DFT results

Q: What does PET-OMAD-S+D3(BJ) (machine-learned potential) give for the (100) facet of Ag2HgGeTe4 (I-42m) (6.3-Å-thick slab)?
A: The surface energy is 0.63 J/m².

Task: estimate the r²SCAN-L result for ZrCrSi4C6 (Pmm2) (uniaxial strain ε = -2% along [001]).
Answer: electronic density of states near the Fermi level (within about 0.4 eV) 0.181 states/eV per atom, spin polarisation near the Fermi level 37.30 % and largest atomic spin magnetic moment 1.894 μ_B

Task: estimate the HSE06 result for F at the O position in a-Zr–Al–O (18.2 at.% Zr, 18.2 at.% Al and 63.6 at.% O) (site mean, εF = ε_VBM, chemical potentials taken from the total energies of the F2 and O2 molecules) (remark: this method failed its lab check; a learned potential made the glass; the carrier often lies away from the defect).
Answer: formation energy in charge state 0 1.03 eV and formation energy in charge state -1 5.84 eV

Q: What does SG4 give for LaO3 (Cmcm)?
A: The electronic density of states near the Fermi level (within about 0.2 eV) is 0.213 states/eV per atom.